Simulation summary

Task: estimate the r2SCAN+rVV10 result for AlGeTe in R-3m, rhombohedral.
Answer: cell volume V (hexagonal axes) 506.0 Å³ and number of atoms in the cell 18

Q: What does SevenNet-l3i5+D3(BJ) (machine-learned potential) give for In3Ga2As4Sb in Cm, monoclinic?
A: The cell volume V is 549.7 Å³ and the number of formula units Z is 2.

Task: estimate the r2SCAN0 result for SnGeSi6 in Cm, monoclinic.
Answer: cell volume V 348.0 Å³, number of formula units Z 2 and volume per atom 21.75 Å³

Q: What does r2SCAN meta-GGA give for MgPtAu4 in Amm2, orthorhombic?
A: The cell volume V is 202.4 Å³, the number of formula units Z is 2 and the volume per atom is 16.87 Å³.

Task: estimate the DFT (PBE) result for VHfNbO6 in Cm, monoclinic.
Answer: cell volume V (18 atoms) 225.3 Å³ and volume per atom 12.52 Å³

Task: estimate the WC result for Na2SrSe2 in P-3m1.
Answer: cell volume V (Z = 1) 137.5 Å³

Q: What does DFT (PBE) give for Zr9Os8Cl2 in P-4m2, tetragonal?
A: The cell volume V (Z = 1) is 366.7 Å³.

Task: estimate the DFT (PBEsol) result for K3TaSeTe3 in R3m, rhombohedral.
Answer: cell volume V (hexagonal axes) 863.1 Å³ and number of atoms in the cell 24

Q: What does r2SCAN meta-GGA give for MgHf(SO4)3 in R3c, rhombohedral?
A: The cell volume V (hexagonal axes, Z = 6) is 1478 Å³ and the volume per atom is 14.49 Å³.

Q: What does r2SCAN meta-GGA give for Zr2Ge3Si in Pmma, orthorhombic?
A: The cell volume V is 214.4 Å³ and the number of formula units Z is 2.

Q: What does DFT (PBEsol) give for Zn2SeTe in P-4m2, tetragonal?
A: The cell volume V is 100.6 Å³, the number of formula units Z is 1 and the volume per atom is 25.14 Å³.

Task: estimate the DFT (PBEsol) result for NaNiO2 in P-1, triclinic.
Answer: cell volume V 39.16 Å³ and number of formula units Z 1

Q: What does PBE+D3(BJ) give for zincblende CdSe in F-43m, cubic?
A: The cell volume V is 229.6 Å³, the number of atoms in the cell is 8 and the volume per atom is 28.70 Å³.

Q: What does r2SCAN+rVV10 give for CsAuSe in Cmcm, orthorhombic?
A: The cell volume V (12 atoms) is 418.2 Å³ and the volume per atom is 34.85 Å³.

Q: What does r2SCAN meta-GGA give for SrAuN in P4/nmm?
A: The cell volume V is 114.4 Å³ and the number of atoms in the cell is 6.

Q: What does r2SCAN meta-GGA give for IrPtCuAl3 in Pmm2, orthorhombic?
A: The cell volume V is 98.30 Å³ and the number of atoms in the cell is 6.

Q: What does r2SCAN meta-GGA give for C15 LaRu2 in Fd-3m, cubic?
A: The cell volume V (24 atoms) is 454.6 Å³.

Q: What does r2SCAN meta-GGA give for MoTcGe2Si2 in P2_1/c, monoclinic?
A: The cell volume V is 351.1 Å³, the number of atoms in the cell is 24 and the volume per atom is 14.63 Å³.

Task: estimate the r2SCAN+rVV10 result for Cs2ThBr8 in C2/m, monoclinic.
Answer: cell volume V (Z = 2) 967.6 Å³ and volume per atom 43.98 Å³

Q: What does DFT (PBEsol) give for Al4N3P in P-43m, cubic?
A: The cell volume V is 101.0 Å³ and the number of atoms in the cell is 8.

Q: What does PET-OMAD-S (machine-learned potential) give for Zr2MoPt in Fm-3m, cubic?
A: The cell volume V is 284.9 Å³ and the number of formula units Z is 4.

Task: estimate the r2SCAN+U result for Li2MoO4 in I-42d, tetragonal.
Answer: cell volume V 348.6 Å³ and number of atoms in the cell 28

Q: What does r2SCAN+rVV10 give for BaSn4Bi2 in C2/m, monoclinic?
A: The cell volume V is 432.3 Å³, the number of atoms in the cell is 14 and the volume per atom is 30.88 Å³.

Q: What does r2SCAN+rVV10 give for Mg9N2Te6 in P-4m2?
A: The cell volume V is 408.0 Å³ and the number of formula units Z is 1.